Y₃AuZn₃ (Imm2, No. 44) | r²SCAN | nearest neighbours (Au–Zn): 2.57 Å | nearest neighbours (Zn–Zn): 2.57 Å | nearest neighbours (Y–Zn): 3.00 Å | nearest neighbours (Y–Au): 3.03 Å
Os2AsP3 (Pm) | r²SCAN | electron mass (at 18° from the normal to the bc plane): 0.49 m_e | electron mass (along b): 0.85 m_e | electron mass (at 18° from c): 1.5 m_e
Ba2Pd5As3 (Ibam) | r²SCAN | mean Bader charge (Ba): 1.31 e | mean Bader charge (Pd): -0.35 e | mean Bader charge (As): -0.30 e
Ti₆IrAu (Pm3̄, No. 200) | r²SCAN | interband ε2 (0.5 eV): 68 | interband ε2 (0.75 eV): 57 | interband ε2 (1 eV): 52 | interband ε2 (1.25 eV): 52 | interband ε2 (1.5 eV): 42 | interband ε2 (2 eV): 23
CaGa (Cmcm, No. 63) | r²SCAN | resistivity at 300 K (a): 23 μΩ cm | resistivity at 300 K (b): 99 μΩ cm | resistivity at 300 K (c): 62 μΩ cm
uklonskovite (NaMg(SO₄)F·2H₂O), CB electrons | r2SCAN with spin–orbit coupling | Seebeck coefficient at 600 K (doping 1e+18 per cm³): -500 μV/K | Seebeck coefficient at 600 K (doping 1e+19 per cm³): -305 μV/K | Seebeck coefficient at 600 K (doping 1e+20 per cm³): -129 μV/K
Ag3CoF6 (P21/c) | r2SCAN+U | Curie Weiss temperature: -22 K
TaIr₅ (C2/m, No. 12) | HSE | formation energy: -0.45 eV per atom
Pd2Cu (P63/mmc) | TPSS | volume: 13.9 Å³ per atom
K₃Ni₂PaO₆ (C2/m, No. 12) | r2SCAN+U | hole mass (at 4° from the normal to the bc plane): 3.7 m_e | hole mass (along b): 4.1 m_e | hole mass (at 4° from c): 11 m_e
Ac₄IrCTeI (P3m1, No. 156), (0001) surface plane | r²SCAN | surface energy: 0.34 J/m²
Ru₂As₃P (Pm, No. 6), p-type transport | HSE06 with spin–orbit coupling | highest power factor over relaxation time (300 K): 19 ×10¹⁰ W/(m K² s) | highest power factor over relaxation time (600 K): 60 ×10¹⁰ W/(m K² s) | highest power factor over relaxation time (900 K): 100 ×10¹⁰ W/(m K² s)
LiO₂Cl (Cmcm, No. 63) | SevenNet-0 (machine-learned potential) (remark: doubtful: it relaxed to a cell whose proportions differ from the given one's by over 8%) | lowest optical phonon at the zone centre (negative if imaginary): -58.80 cm⁻¹
Sn₃Se₄Te₂ (P3̄m1, No. 164), uniaxially strained by +0.8% along [112̄0] | r2SCAN-L | density of states within about 0.2 eV of the Fermi level: 0.153 states/eV per atom
Ba5PbI4 (I4/m) | r2SCAN+rVV10 | volume: 43.3 Å³ per atom
Rb₂LiNpCl₆ (Fm3̄m, No. 225) | r2SCAN+rVV10 shifted to the HSE06 gap | refractive index at long wavelengths: 1.67 | electronic permittivity: 2.79 | refractive index at 589 nm: 1.69 | Abbe number: 42 | onset of direct absorption at 1 per μm: 4.70 eV | calculated onset above band gap: 1.00 eV